According to DFT-r2SCAN, the 119Sn Mössbauer spectrum of tetragonal Pd<sub>7</sub>SnSb<sub>2</sub>Te<sub>2</sub> (I4/mmm) has a Sn isomer shift δ (vs. CaSnO<sub>3</sub> or SnO<sub>2</sub>) of 1.63 mm/s, an electric quadrupole splitting at the tin nucleus of -0.14 mm/s, a Sn-site V<sub>zz</sub> of 1.66 ×10²¹ V/m² and an EFG asymmetry parameter η at the Sn site of 0.00.

According to DFT-r2SCAN, the 119Sn Mössbauer spectrum of In12Ga3Sn (Pmmm) has a Sn isomer shift δ (vs. CaSnO<sub>3</sub> or SnO<sub>2</sub>) of 2.83 mm/s, an electric quadrupole splitting at the tin nucleus of -0.19 mm/s, a Sn-site V<sub>zz</sub> of 2.20 ×10²¹ V/m² and an EFG asymmetry parameter η at the Sn site of 0.54.

According to DFT-r2SCAN, the 119Sn Mössbauer spectrum of AuCu3-type USn<sub>3</sub> has a Sn isomer shift δ (vs. CaSnO<sub>3</sub> or SnO<sub>2</sub>) of 2.32 mm/s, an electric quadrupole splitting at the tin nucleus of -1.56 mm/s and a Sn-site V<sub>zz</sub> of 18.8 ×10²¹ V/m².

At the DFT-r2SCAN level, the 119Sn Mössbauer spectrum of monoclinic Y<sub>6</sub>SnSe<sub>3</sub>S<sub>2</sub> (C2/m) shows a Sn isomer shift δ (vs. CaSnO<sub>3</sub> or SnO<sub>2</sub>) of 1.91 mm/s, an electric quadrupole splitting at the tin nucleus of 0.15 mm/s, a Sn-site V<sub>zz</sub> of -1.80 ×10²¹ V/m² and an EFG asymmetry parameter η at the Sn site of 0.50.

At the DFT-r2SCAN level, the 119Sn Mössbauer spectrum of orthorhombic BaAuSn (Imm2) shows a Sn isomer shift δ (vs. CaSnO<sub>3</sub> or SnO<sub>2</sub>) of 2.05 mm/s, an electric quadrupole splitting at the tin nucleus of -0.90 mm/s, a Sn-site V<sub>zz</sub> of 10.9 ×10²¹ V/m² and an EFG asymmetry parameter η at the Sn site of 0.07.

At the DFT-r2SCAN level, the 119Sn Mössbauer spectrum of monoclinic CaPtGaSn (C2/m) shows a Sn isomer shift δ (vs. CaSnO<sub>3</sub> or SnO<sub>2</sub>) of 1.87 mm/s, an electric quadrupole splitting at the tin nucleus of -0.99 mm/s, a Sn-site V<sub>zz</sub> of 12.0 ×10²¹ V/m² and an EFG asymmetry parameter η at the Sn site of 0.03.

According to DFT-r2SCAN, the 119Sn Mössbauer spectrum of Ru2AlSn (P4/mmm) has a Sn isomer shift δ (vs. CaSnO<sub>3</sub> or SnO<sub>2</sub>) of 1.09 mm/s, an electric quadrupole splitting at the tin nucleus of 0.15 mm/s, a Sn-site V<sub>zz</sub> of -1.83 ×10²¹ V/m² and an EFG asymmetry parameter η at the Sn site of 0.00.

According to r2SCAN+rVV10, the 119Sn Mössbauer spectrum of rhombohedral Ag<sub>12</sub>SnTe<sub>7</sub> (R-3) has a Sn isomer shift δ (vs. CaSnO<sub>3</sub> or SnO<sub>2</sub>) of 3.41 mm/s, an electric quadrupole splitting at the tin nucleus of 0.03 mm/s, a Sn-site V<sub>zz</sub> of -0.37 ×10²¹ V/m² and an EFG asymmetry parameter η at the Sn site of 0.00.